{"compound": "ZrTaAs", "space_group": "I4/mmm", "method": "r²SCAN", "avg. Bader vol. (Zr) [Å³]": 15.6, "avg. Bader vol. (Ta) [Å³]": 16.6, "avg. Bader vol. (As) [Å³]": 23.1}
{"compound": "FeSe4O10", "space_group": "Pnc2", "method": "r2SCAN+U", "average volume per atom [Å3/atom]": 14}
{"compound": "triclinic C11H11NO3S2", "space_group": "P-1, triclinic", "method": "r2SCAN+rVV10", "mean Bader effective charge QB of C [e]": 0.03, "mean Bader effective charge QB of H [e]": 0.09, "mean Bader effective charge QB of O [e]": -0.73, "mean Bader effective charge QB of N [e]": 0.35, "mean Bader effective charge QB of S [e]": 0.23}
{"compound": "monoclinic Zn3Ga2Sn", "space_group": "C2/m, monoclinic", "method": "r²SCAN", "abs. cross section per particle volume (small sphere in water, 400–700 nm) [μm²/μm³]": 6.2, "abs. cross section per particle volume (small sphere in water, 700–1350 nm) [μm²/μm³]": 1.6}